Computed values

ZnSe (space group P42/mnm) by r²SCAN -> energy above hull 53 meV/atom, cohesive energy 2.80 eV/atom, density 5.01 g/cm³ [experiment: ZnSe (F-43m): density = 5.3 g/cm³ (polycrystal, hot-pressed); ZnSe (zincblende, F-43m): cohesive energy = 2.7 eV per atom]
ordered NaSn$_{0.5}$Ge$_{0.5}$P (space group P3m1, No. 156) by r2SCAN+rVV10 -> energy above hull 20 meV/atom, cohesive energy 3.17 eV/atom, density 3.57 g/cm³, formation energy with spin-orbit coupling -0.357 eV/atom
NiPaRbSe$_3$ (space group Cmcm, No. 63) by r2SCAN+rVV10 -> energy above hull 0.0 meV/atom, cohesive energy 4.82 eV/atom, density 6.49 g/cm³, formation energy with spin-orbit coupling -1.374 eV/atom
Ce$_2$Se$_6$Tl$_3$U (space group C2/m, No. 12) by r2SCAN+rVV10 -> energy above hull 4 meV/atom, cohesive energy 4.61 eV/atom, density 7.23 g/cm³, formation energy with spin-orbit coupling -1.403 eV/atom
YCo$_2$CmO$_6$ (space group Pmc2$_1$, No. 26) by r2SCAN+U (remark: One compound that might be among its lowest competing phases, Co3Cm4O10 (structure by analogy, space group P2_1/c, with 68 atoms in its primitive cell), went uncalculated, so the energy above the hull may be too low) -> energy above hull 28 meV/atom
HO$_5$PSi (space group C2/c, No. 15) by r²SCAN -> energy above hull 16 meV/atom, cohesive energy 5.40 eV/atom, density 3.30 g/cm³
Br$_2$Cs$_6$FI$_3$ (space group C2/m, No. 12) by r2SCAN+rVV10 -> energy above hull 74 meV/atom, cohesive energy 3.07 eV/atom, density 4.03 g/cm³, formation energy with spin-orbit coupling -1.993 eV/atom
YbBr2 (space group Pnnm) by r2SCAN+rVV10 -> energy above hull 16 meV/atom, cohesive energy 3.90 eV/atom, density 5.81 g/cm³, formation energy with spin-orbit coupling -2.120 eV/atom